First-principles data

formula; symmetry; functional; unit cell volume [Å³]; number of formula units Z
Pt2Ir2GeSi3; Pm; DFT (PBEsol); 118.3; 1